First-principles data

[RPBE] KCo2P2 (I4/mmm), (001) surface: adsorption energy of intact N2 (RPBE) = -0.14 eV
[RPBE] Ba4Sb2Te (I-42d), (100) surface: adsorption energy of intact N2 (RPBE) = -0.10 eV
[RPBE] Fe11B3 (Fm-3m, cubic), (111)-oriented surface: adsorption energy of intact N2 (RPBE) = -0.36 eV
[RPBE] YCoAl (Pnma, orthorhombic), (101)-oriented surface: adsorption energy of intact N2 (RPBE) = -1.12 eV